DFT results

With r²SCAN, we obtain for Au<sub>5</sub>Ca<sub>4</sub>Ba [#123] a volume of the unit cell of 249.1 Å³ and a number of formula units Z of 1.

Calculations on LiBiZr2O6 [C2/m] with GGA-PBEsol yield a volume of the unit cell of 563.8 Å³ and a number of atoms in the cell of 40.

With r²SCAN, we obtain for Pt<sub>2</sub>PI [#115] a volume of the unit cell (Z = 1) of 90.08 Å³ and a volume per atom of 22.52 Å³.

With GGA-PBE, we obtain for Heusler SnMnRh<sub>2</sub> a volume of the unit cell of 247.8 Å³ and a number of atoms in the cell of 16.

With r2SCAN+D4, we obtain for PtLi<sub>2</sub>S<sub>2</sub> [#71] a volume of the unit cell of 180.1 Å³ and a number of atoms in the cell of 10.

With GGA-PBEsol, we obtain for gamma-vanadium dihydride a volume of the unit cell (Z = 4) of 72.21 Å³.

Calculations on Re2AlSi3 [P4mm] with r²SCAN yield a volume of the unit cell (Z = 1) of 79.44 Å³.

Calculations on BaSrTi<sub>2</sub>O<sub>6</sub> (BST50) [#225] with MACE-MPA-0+D3(BJ) (machine-learned potential) yield a volume of the unit cell (40 atoms) of 498.4 Å³.

With HSE06, we obtain for Mg2FeH6 [Fm-3m] a volume of the unit cell of 253.8 Å³, a number of atoms in the cell of 36 and a volume per atom of 7.051 Å³.

With SevenNet-l3i5+D3(BJ) (machine-learned potential), we obtain for CS2 [Pbcn] a volume of the unit cell (12 atoms) of 320.3 Å³ and a volume per atom of 26.69 Å³.

Calculations on CdO [Fm-3m] with GGA-PBEsol yield a volume of the unit cell (8 atoms) of 104.3 Å³.

With r2SCAN+U, we obtain for CoCuO<sub>2</sub> [#12] a volume of the unit cell of 79.28 Å³ and a number of atoms in the cell of 8.

Calculations on α-PbO2-type stannic oxide with r2SCANh yield a volume of the unit cell (Z = 4) of 140.9 Å³.

Calculations on WSbBr [#187] with rev-vdW-DF2 yield a volume of the unit cell of 133.1 Å³ and a number of atoms in the cell of 6.

Calculations on zinc-blende VN [F-43m] with LDA (remark: doubtful) yield a volume of the unit cell of 82.36 Å³ and a number of formula units Z of 4.

With r2SCAN+rVV10, we obtain for Dy<sub>2</sub>CN<sub>3</sub>Cl [#65] a volume of the unit cell of 430.1 Å³ and a number of atoms in the cell of 28.

With r²SCAN, we obtain for ScAgC [C2/m] a volume of the unit cell of 195.8 Å³ and a number of atoms in the cell of 12.

With r2SCAN+rVV10, we obtain for K (potassium metal) [#229] a volume of the unit cell of 149.2 Å³ and a number of atoms in the cell of 2.

Calculations on Ni<sub>5</sub>Ti [#65] with r²SCAN yield a volume of the unit cell (Z = 2) of 132.8 Å³.

Calculations on FeTe<sub>5</sub> [#12] with HSE06 (remark: doubtful) yield a volume of the unit cell (24 atoms) of 734.4 Å³.

With PBEsol+D3(BJ), we obtain for CsLiSO<sub>4</sub> (lithium cesium sulfate) [#216] a volume of the unit cell (28 atoms) of 460.1 Å³.

With r2SCAN+rVV10, we obtain for Ca2La2Sb2N [I4/mmm] a volume of the unit cell of 376.5 Å³ and a number of formula units Z of 2.

Calculations on cubic Ba2BiTaO6 [Fm-3m] with revTPSS yield a volume of the unit cell of 640.1 Å³ and a number of formula units Z of 4.

Calculations on BaTa2P2 [I4/mmm] with SOGGA11 yield a volume of the unit cell of 226.7 Å³ and a number of formula units Z of 2.

Calculations on Cu (copper) [#225] with r²SCAN yield a volume of the unit cell (4 atoms) of 45.89 Å³.

With r²SCAN, we obtain for Ta<sub>3</sub>Ti<sub>2</sub>Si<sub>4</sub> [#14] a volume of the unit cell (Z = 2) of 280.5 Å³.

With LDA, we obtain for BaRu2SiP [I4mm] a volume of the unit cell (10 atoms) of 188.2 Å³.

With HSE06, we obtain for BaGa2O4 [C2] a volume of the unit cell of 445.3 Å³, a number of formula units Z of 4 and a volume per atom of 15.90 Å³.

Calculations on ZnBa<sub>2</sub>Se<sub>3</sub> [#62] with r2SCAN+rVV10 yield a volume of the unit cell (24 atoms) of 707.3 Å³ and a volume per atom of 29.47 Å³.

Calculations on Ge<sub>2</sub>Sn [#164] with GGA-PBE yield a volume of the unit cell of 168.3 Å³, a number of atoms in the cell of 6 and a volume per atom of 28.06 Å³.

Calculations on double perovskite Ca2MnReO6 [P21/c] with r²SCAN yield a volume of the unit cell (Z = 2) of 233.6 Å³.

Calculations on GaAlSSe<sub>2</sub> [#160] with optB88-vdW yield a volume of the unit cell (hexagonal axes, Z = 3) of 337.7 Å³.